With r2SCAN and r2SCAN+rVV10, we obtain for S4I2O15 in P1 an electronic part of the relative permittivity (ε_el) of 3.21, an ionic permittivity of 5.42, an index of refraction of 1.79, a birefringence of 0.342, a below-gap reflectance of 0.080 and a clamped-ion polarisability of 30.1 Å³ per formula unit.
Calculations on platinum with Eliashberg theory (on r2SCAN's linear response, with PBEsol's spin-orbit correction) yield a λ_ep⟨(ħω)²⟩ in r²SCAN, including any correction for spin–orbit coupling of 85 meV² and a logarithmic average phonon frequency ω_log of 10.2 meV.
With r2SCAN+U, we obtain for AgCu3Ni4O12 in Im-3 a reflectivity for light of wavelength 450 nm of 31 %, a reflectivity for light of wavelength 550 nm of 33 %, a reflectivity for light of wavelength 633 nm of 38 % and a reflectivity for light of wavelength 650 nm of 40 %.
Calculations on In0.75Ga0.25P/In0.5625Al0.4375P on GaAs0.875Sb0.125(001) with HSE06 + SOC yield a ΔE_c (second layer relative to the first layer) of 0.300 eV, a ΔE_v (first layer relative to the second layer) of 0.281 eV, a computed bandgap of the first layer of 1.593 eV and a computed bandgap of the second layer of 2.174 eV.
Calculations on Al8AsN2P4Sb in Fmm2 (uniaxially strained by +1.5% along [001]) with PET-OMat-S (machine-learned potential) yield a volume per atom of 18.9 Å³/atom.
With HSE, we obtain for Cl4FO2U2 in Cmmm a computed E_gap of 1.32 eV.
With r2SCAN+rVV10, we obtain for Ba2Bi3LiPd4 in P-4m2 a free-carrier plasma frequency of 3.05 eV, a Fermi-surface rms average of v_F of 4.55 ×10⁵ m/s, a bulk resistivity × electron mean free path of 25.5 ×10⁻¹⁶ Ω m², a lowest plasma frequency ω_p of 1.63 eV, a highest plasma frequency ω_p in any direction of 3.56 eV and a ρ × λ (best axis) of 19.0 ×10⁻¹⁶ Ω m².
With RPA+ on HSE06's orbitals, we obtain for Ge migration by the vacancy mechanism in Y2O3 (bixbyite, on Y's site, paired with a vacancy of Y, charge -2) (remark: this method missed its lab check) an E_m (3D) of 2.56 eV.
Calculations on Ir2PtTi3 in Cmmm with r²SCAN yield a second-order elastic constant C11 of 321 GPa, a second-order elastic constant C12 of 200 GPa, a second-order elastic constant C13 of 173 GPa, a second-order elastic constant C22 of 319 GPa, a second-order elastic constant C23 of 175 GPa and a second-order elastic constant C33 of 361 GPa.
With r²SCAN, we obtain for Ba3Cl2Er2O5 in I4/mmm an electric field gradient (EFG) V_zz at chlorine nuclei of 1.20 ×10²¹ V/m², an asymmetry parameter η of the Cl EFG tensor of 0.00, a modulus of the chlorine nuclear quadrupole coupling e²Qq/h of 2.37 MHz and a highest Cl NQR frequency of 1.18 MHz.
Calculations on AmO6SbYb2 in P2_1/c with r²SCAN yield a cohesive energy of 5.34 eV/atom, a volumetric mass density of 9.65 g/cm³ and a formation energy with SOC of -2.745 eV/atom.
Calculations on La8GeSe7 in Fm-3m with r2SCAN+rVV10 yield a Re ε_r at 633 nm wavelength of 1.5 and an Im(ε) at 633 nm of 4.7.
Calculations on Ca4HfN4 in P-1 with r²SCAN yield a linear pressure coefficient of E_g of 25.7 meV/GPa, a computed bandgap volume deformation potential α_V of -2.41 eV, a computed rate of change of the minimum vertical gap with the natural logarithm of volume of -1.99 eV and a bulk modulus under hydrostatic loading of 94.0 GPa.
With r²SCAN, we obtain for AlNiZr in P-62m an unscreened free-carrier plasma energy ħω_p of 2.85 eV, a smallest principal value of unscreened ħω_p of 1.14 eV, an energy of the lowest plasmon mode of 16.43 eV, an α_s (opaque sample) of 42 %, a fraction of daylight transmitted by a 10-nm-thick film of 17 % and a hyperbolic bandwidth of 0.29 eV.
With r2SCAN+rVV10, we obtain for Au2GeTe3 in Cmc2_1 a 5d-projected electron count per Au site in the occupied bands of 9.7, a normalized first moment of the occupied Au 5d projected density of states about E_F of -4.37 eV, a 4s-projected electron count per Ge site in the occupied bands of 1.5, a normalized first moment of the occupied Ge 4s projected density of states about E_F of -9.85 eV, a 4p-projected electron count per Ge site in the occupied bands of 2.4 and a 5s-projected electron count per Te site in the occupied bands of 1.8.
Calculations on Al on Hf's site in perovskite SrHfS3 in Pnma (in the growth that favours it most) with r2SCAN with HSE06 band edges (remark: further charges may be stable) yield a defect formation energy at the valence band maximum (q = +3) of -0.58 eV, a defect formation energy at the valence band maximum (q = +1) of 1.10 eV and a defect formation energy at the valence band maximum (q = -1) of 2.21 eV.